crystal, space group, functional, theoretical band gap in one spin channel [eV]
Cu3TcBr2F6, No. 12, HSE06, 1.73
MnTi2F9, No. 12, HSE06, 7.19
ThCr2Si2-type KNi2Se2, No. 139, HSE06, 2.57
TlAm2I6, No. 162, HSE06, 4.17